DFT results

| Crystal | Symmetry | Functional | Result |
|---|---|---|---|
| MgMn3P4Rh3 | P-6m2 | DFT (r2SCAN) | cell volume V 151.9 Å³; number of atoms in the cell 11 |
| Cu4RhTi | F-43m | DFT (r2SCAN) | cell volume V (Z = 4) 300.8 Å³; volume per atom 12.53 Å³ |
| GaSn2Zr | I4/mmm | DFT (PBEsol) | cell volume V 167.6 Å³; number of formula units Z 2 |
| AlBMn3Y | Amm2 | DFT (r2SCAN) | cell volume V 362.9 Å³; number of formula units Z 4 |
| magnesia | P63mc | rigid-ion Morse (force field) | cell volume V (Z = 4) 96.93 Å³ |
| Ca2OTe | I-42d | hybrid DFT (HSE06) | cell volume V (16 atoms) 393.7 Å³ |
| Na2ScSbSe4 | P2/m | DFT (LDA) | cell volume V (Z = 1) 183.9 Å³; volume per atom 22.99 Å³ |
| nickel trialuminide | C2/m | PET-OMat-S (machine-learned potential) | cell volume V 115.7 Å³; number of formula units Z 2 |